In3Pb2 in C2/m / GGA-PBE / conventional cell volume 291.5 Å³ / number of atoms in the cell 10
CuNb3O8 in P1 / GGA-PBEsol / conventional cell volume 327.4 Å³ / number of atoms in the cell 24
rhombohedral IrO3Ti in R3c, rhombohedral / r²SCAN / conventional cell volume (hexagonal axes) 324.5 Å³ / number of formula units Z 6
tetragonal Al5Rh4Ru in P4/mmm, tetragonal / r²SCAN+rVV10 / conventional cell volume (10 atoms) 131.1 Å³
orthorhombic As3Ga2In2Sb in Amm2, orthorhombic / PET-OMAD-S (machine-learned potential) / conventional cell volume 430.6 Å³ / number of atoms in the cell 16
corundum-type Mg4O9Ta2 / SCAN / conventional cell volume 319.2 Å³ / number of formula units Z 2
tetragonal LaSc in P4/mmm, tetragonal / r²SCAN / conventional cell volume (2 atoms) 61.85 Å³
rhombohedral Br6KVW in R3, rhombohedral / r²SCAN+rVV10 / conventional cell volume (hexagonal axes, Z = 3) 779.5 Å³
tetragonal BeHg4Se5 in I-4, tetragonal / vdW-DF2 / conventional cell volume 601.5 Å³ / number of formula units Z 2
cubic GeMg4O8Sn in F-43m, cubic / rigid-ion Morse (force field) / conventional cell volume 618.0 Å³ / number of formula units Z 4
rhombohedral BIrO3 in R-3c, rhombohedral / r²SCAN / conventional cell volume (hexagonal axes, Z = 6) 278.7 Å³
Pt3Ni4 in C2/m / GGA-PBEsol / conventional cell volume 175.2 Å³ / number of formula units Z 2